Simulation summary

the (110) Heusler Co2FeSn surface was studied in RPBE, where its adsorption energy of H by RPBE equals -0.56 eV, its adsorption energy of Cl by RPBE equals -1.26 eV and its adsorption energy of H less that of Cl by RPBE equals 0.70 eV.

Within RPBE, the (01-12) YZr2N3 surface [P-3m1] (slab: large) is found to have an adsorption energy of H by RPBE of -0.16 eV.

Within RPBE, the (01-18) Er4S3 surface [R-3m] is found to have an adsorption energy of H by RPBE of -0.65 eV.

the (100) MgZr6N8 surface [Fm-3m] was studied in RPBE, where its adsorption energy of H by RPBE equals -1.37 eV.